DFT results

Crystal; Space group; System; Functional; Result; observed
tetragonal TiMoCu; #129; -; DFT-PBEsol; "C33 310.3 GPa; C44 79.99 GPa; isotropic Poisson ratio (VRH) 0.300; aggregate compressional wave velocity V_P 6.128 km/s; v_t (polycrystal) 3.278 km/s; Debye temperature from elastic constants 450.3 K"; -
hcp Mg; #194; -; BLYP; "C33 49.3 GPa; C44 13.5 GPa; C66 14.9 GPa"; C33 = 61.7 GPa (hcp, single crystal, 298 K), C44 = 16.4 GPa (hcp, single crystal), C66 = 16.8 GPa (hcp, single crystal)
tetragonal TaMoN; #129; -; DFT-r2SCAN; "C33 525.8 GPa; C44 148.7 GPa; isotropic Poisson ratio (VRH) 0.266; aggregate compressional wave velocity V_P 6.566 km/s; v_t (polycrystal) 3.710 km/s; Debye temperature from elastic constants 530.9 K"; -
tetragonal Ag₂ZnSiS₄; #121; -; DFT-PBEsol; "C33 106.8 GPa; C44 28.70 GPa; isotropic Poisson ratio (VRH) 0.360; aggregate compressional wave velocity V_P 4.796 km/s; v_t (polycrystal) 2.244 km/s; Debye temperature from elastic constants 276.4 K"; -
filled skutterudite PrRu₄P₁₂; -; -; B3LYP; "C33 290 GPa; C44 110 GPa; C66 110 GPa"; -
rock-salt CsF; #225; -; AM05; "C33 39.2 GPa; C44 8.2 GPa; C66 8.2 GPa"; C44 = 7.03 GPa (NaCl structure)
monoclinic InNbO₄; #13; -; DFT-PBEsol; "C33 276 GPa; C44 66.3 GPa; C66 58.2 GPa"; -
VRe7; P4/mmm; on the lattice of VW7; DFT-r2SCAN; "C33 380.2 GPa; C44 149.7 GPa; isotropic Poisson ratio (VRH) 0.305; aggregate compressional wave velocity V_P 4.865 km/s; v_t (polycrystal) 2.575 km/s; Debye temperature from elastic constants 343.2 K"; -
La2PdNiSb2; P-6m2; -; DFT-PBEsol; "C33 96.72 GPa; C44 40.69 GPa; isotropic Poisson ratio (VRH) 0.332; aggregate compressional wave velocity V_P 4.094 km/s; v_t (polycrystal) 2.054 km/s; Debye temperature from elastic constants 238.4 K"; -
Cd5HgSSe5; P3m1; -; DFT-PBEsol; "C33 84.58 GPa; C44 12.65 GPa; optical transition energy (median) 3.978 eV; isotropic Poisson ratio (VRH) 0.372; aggregate compressional wave velocity V_P 3.509 km/s; v_t (polycrystal) 1.586 km/s"; -